Simulation summary

Compound; Symmetry; Theory; Result
Ti4VGe3; I4/mcm; SevenNet-0 (machine-learned potential); "conventional cell volume 499.9 Å³; number of formula units Z 4"
rhombohedral perovskite BiAlO3; -; DFT (PBEsol); conventional cell volume (hexagonal axes, Z = 6) 329.2 Å³
Sn5Si8C; R3m; DFT (PBEsol); "conventional cell volume (hexagonal axes) 979.4 Å³; number of formula units Z 3"
CuFe2(PO4)3; C2/c; r2SCAN+U; conventional cell volume (Z = 4) 863.3 Å³